Computed values

monoclinic C15H15BF4N2 in P2_1, no. 4 by r²SCAN+rVV10 -> unit cell volume 654.2 Å³, number of atoms in the cell 74
Cs2TiI3Cl3 in Fmm2 by SevenNet-l3i5+D3(BJ) (machine-learned potential) -> unit cell volume (Z = 4) 1301 Å³
trigonal Ta4HgMg7O18 in P3, no. 143 by r²SCAN+rVV10 -> cell volume (30 atoms) 329.7 Å³, volume per atom 10.99 Å³
orthorhombic ordered CaAl1.5Ga2.5 in Amm2, no. 38 by PET-OMat-S (machine-learned potential) -> unit cell volume (20 atoms) 421.9 Å³
tetragonal SnInNi2 in P4/mmm, no. 123 by r²SCAN -> conventional cell volume 61.19 Å³, number of atoms in the cell 4
ilmenite-type MgSnO3 in R-3 by PBEsol -> cell volume (hexagonal axes) 340.3 Å³, number of formula units Z 6
SrZn2F2 in P-3m1 by r²SCAN -> unit cell volume (Z = 1) 92.20 Å³
monoclinic IrY2Ge in P2_1/m, no. 11 by r²SCAN -> unit cell volume 179.4 Å³, number of atoms in the cell 8, volume per atom 22.42 Å³
Hg2Ru2O7 in Fd-3m by r²SCAN -> unit cell volume (88 atoms) 1069 Å³
LuAg4 in I4/m by r²SCAN -> unit cell volume 186.1 Å³, number of atoms in the cell 10
tetragonal Bi2RaLi2 in P4/nmm, no. 129 by r²SCAN+rVV10 -> unit cell volume (Z = 2) 289.7 Å³
orthorhombic MnLaGeO5 in Pbam, no. 55 by r²SCAN+U -> unit cell volume 391.7 Å³, number of atoms in the cell 32